Calculated properties

PdCu2Te6 (space group P-31m, trigonal); r2SCAN-L; density of states within about 0.2 eV of the Fermi level 0.547 states/eV per atom
BaAu2GaGe (space group P4/nmm, tetragonal); DFT-r2SCAN; states at Fermi level with spin-orbit coupling 0.47 per eV per atom
In2Ga2S3Se (space group P3m1), at 3 GPa; HISS; calculated smallest direct gap 2.318 eV
La2AuScTe5 (space group Cmc21, orthorhombic); r2SCAN+rVV10; hole mass (along a) 0.13 m_e; hole mass (along c) 0.55 m_e; hole mass (along b) 1.0 m_e
Mo4N3 (space group Cmmm, orthorhombic); DFT-PBEsol; energy of formation -0.4 eV/atom
Hf2CrB6 (space group P-31m, trigonal); DFT-HSE06; density of states within about 0.4 eV of the Fermi level 0.142 states/eV per atom; spin polarisation near the Fermi level 41.74 %; largest spin moment on one atom 2.779 μB
Sr7Hf(BO3)6 (space group R-3, rhombohedral), F substitutional on O, Wyckoff site 18f, x = 0.01, y = 0.74, z = 0.8; r2SCAN with HSE06 band edges (remark: further charges may be stable); zero phonon line (hole capture at charge -1) 4.47 eV; relaxation energy (hole capture at charge -1) 1.92 eV; mean phonon energy (hole capture at charge -1) 75 meV; classical barrier to nonradiative capture (hole capture at charge -1) 0.85 eV; emission peak if radiative (hole capture at charge -1) 2.55 eV; emission width at 300 K (hole capture at charge -1) 0.95 eV
AgAlSe2O8 (space group C2/m, monoclinic); PET-MAD-S 1.6 (machine-learned potential); bulk modulus 56 GPa